Computed values

* V3Pd7PH4 in Pmmm: PBEsol calculated density 9.24 g/cm3, DOS at EF 0.91 per eV per atom
* β-NiZn in Pm-3m, no spin: r²SCAN calculated density 8.91 g/cm3, cohesion energy 3.30 eV/atom, DOS at EF 0.64 per eV per atom
* tetragonal ScZrBi in I4/mmm: r²SCAN calculated density 7.87 g/cm3, cohesion energy 4.57 eV/atom, DOS at EF 1.07 per eV per atom
* Ni3In in P63/mmc: PBE calculated density 9.19 g/cm3, decomposition energy ΔEd (compound minus competing phases) 30 meV atom⁻¹, cohesion energy 4.21 eV/atom, DOS at EF 1.16 per eV per atom
* tetragonal BaNi₂P₄: r²SCAN calculated density 5.12 g/cm3, decomposition energy ΔEd (compound minus competing phases) -13 meV atom⁻¹, cohesion energy 4.31 eV/atom, DOS at EF 0.37 per eV per atom
* FePSe in P21/c: r2SCAN+rVV10 calculated density 6.37 g/cm3, decomposition energy ΔEd (compound minus competing phases) -21 meV atom⁻¹, cohesion energy 4.15 eV/atom [experiment: density = 6.2 g/cm³ (arsenopyrite type, 298 K, X-ray density)]
* cubic Li₂ZnSi in F4̄3m: PBE calculated density 3.23 g/cm3, cohesion energy 2.49 eV/atom
* tetragonal Ta₂Ni₄P in P4₂/mnm: r²SCAN calculated density 11.43 g/cm3, decomposition energy ΔEd (compound minus competing phases) 232 meV atom⁻¹, cohesion energy 5.73 eV/atom, DOS at EF 0.59 per eV per atom
* orthorhombic Rb₂CuTaS₄ in Fddd: r2SCAN+rVV10 calculated density 4.11 g/cm3, decomposition energy ΔEd (compound minus competing phases) -13 meV atom⁻¹, cohesion energy 4.58 eV/atom
* monoclinic Pd₆AgGa₃ in C2/m, non-spin-polarized: PBE calculated density 10.31 g/cm3, cohesion energy 3.77 eV/atom, DOS at EF 0.32 per eV per atom
* tetragonal Au₂Be in I4/mmm: r²SCAN calculated density 15.56 g/cm3, decomposition energy ΔEd (compound minus competing phases) -7 meV atom⁻¹, cohesion energy 3.64 eV/atom, DOS at EF 0.24 per eV per atom
* Rb2Se in P42/mnm: PBE calculated density 2.58 g/cm3, cohesion energy 2.37 eV/atom [experiment: Rb2Se (Fm-3m): density = 3.22 g/cm³, cohesive energy = 2.78 eV per atom (heats of formation)]
* orthorhombic K₂PdO₂ in Immm: r²SCAN calculated density 4.47 g/cm3, decomposition energy ΔEd (compound minus competing phases) -74 meV atom⁻¹, cohesion energy 3.48 eV/atom [experiment: density = 4.436 g/cm³ (X-ray density, X-ray diffraction)]
* TbCuS2 in P21/c: r²SCAN calculated density 6.38 g/cm3, decomposition energy ΔEd (compound minus competing phases) -20 meV atom⁻¹
* orthorhombic KSi₃P₃ in Cmc2₁, non-spin-polarized: r2SCAN+rVV10 calculated density 2.18 g/cm3, cohesion energy 4.07 eV/atom
* Pb7S2I10 in Pm: PBE calculated density 5.65 g/cm3, decomposition energy ΔEd (compound minus competing phases) 45 meV atom⁻¹, cohesion energy 2.70 eV/atom
* orthorhombic strontium azide in Ccce: r²SCAN calculated density 2.70 g/cm3, decomposition energy ΔEd (compound minus competing phases) 98 meV atom⁻¹, cohesion energy 4.55 eV/atom [experiment: Sr(N3)2 (Fddd): density = 2.73 g/cm³]
* Ti2CoOs in Fm-3m: r²SCAN calculated density 10.16 g/cm3, cohesion energy 6.16 eV/atom, DOS at EF 0.51 per eV per atom
* trigonal Y₂ScTl₃ in P3̄m1: r²SCAN calculated density 8.97 g/cm3, cohesion energy 3.49 eV/atom, DOS at EF 0.61 per eV per atom
* rocksalt lithium chloride in Fm3̄m, +3% equibiaxial strain in (110): r²SCAN calculated density 2.042 g/cm3, average nearest-neighbor distance ⟨dNN⟩ 2.565 Å, minimum first-shell distance around Cl 2.565 Å, d_max from Cl to its first coordination shell 2.622 Å, lattice strain Δd/d0 of the (110) planes -1.529 % [experiment: unstrained LiCl (cubic, Fm-3m): density = 2.07 g/cm³ (298 K)]
* tetragonal Rb₃MgPd₂F₉ in P4/mmm: r²SCAN calculated density 4.86 g/cm3, decomposition energy ΔEd (compound minus competing phases) 13 meV atom⁻¹, cohesion energy 3.93 eV/atom
* cubic Cs₃PS₄ in I4̄3m: r2SCAN+rVV10 calculated density 3.34 g/cm3, decomposition energy ΔEd (compound minus competing phases) 94 meV atom⁻¹, cohesion energy 3.43 eV/atom
* LiCa2N3 in P63/mmc: PBE calculated density 2.60 g/cm3, decomposition energy ΔEd (compound minus competing phases) -23 meV atom⁻¹, cohesion energy 4.13 eV/atom, DOS at EF 0.28 per eV per atom
* TiCuAl in P63/mmc: r²SCAN calculated density 5.25 g/cm3, cohesion energy 4.39 eV/atom, DOS at EF 0.63 per eV per atom